Calculated properties

Zr3Ba2S8 (space group C2/m, No. 12), temperature: 300 K; r2SCAN+rVV10; lattice thermal conductivity κL of an individual 100 nm crystallite along the a axis 1.4 W m-1 K-1; grain-interior phonon thermal conductivity parallel to b at 100 nm grain size 1.5 W m-1 K-1; c-axis lattice thermal conductivity of a single 100 nm grain 2.0 W m-1 K-1
ZnMnLa2As2O2 (space group P-4m2, No. 115), temperature: 300 K; DFT (r2SCAN); median mean free path of heat carriers 33 nm; median group velocity vg of the heat carriers 2.4 km/s; κ-weighted median phonon relaxation time 15 ps
LuTaO4 (space group I41/a), interstitial Lu, in the growth that favours it most; r2SCAN with HSE06 band edges; E_f(q = +3, EF = E_VBM) -6.08 eV; E_f(q = +2, EF = E_VBM) -1.89 eV
V2Zn3O8 (space group Cmce, No. 64); DFT (r2SCAN); elastic stiffness constant C11 182 GPa; elastic stiffness constant C12 74.4 GPa; elastic stiffness constant C13 106 GPa; elastic stiffness constant C22 221 GPa; elastic stiffness constant C23 111 GPa; elastic stiffness constant C33 201 GPa
Cu3Au(111) on In2O3(11−20) (corundum structure); r2SCAN+rVV10 with HSE06 band edges; Schottky barrier to the conduction band -0.34 eV
AlPd14Mg (space group P4/mmm, No. 123); DFT (r2SCAN); small-sphere absorption in water over the 400–700 nm range 17 μm²/μm³; small-sphere absorption in water over the 700–1350 nm range 3.5 μm²/μm³
Ni4CoPdSe8 (space group F-43m); DFT (r2SCAN); local magnetic moment on Ni -0.55 Bohr magnetons; local magnetic moment on Co 1.94 Bohr magnetons; local magnetic moment on Pd 0.17 Bohr magnetons
MgSbF5 (space group P2_1/c, No. 14); DFT (r2SCAN); CBM effective mass 0.95 m_e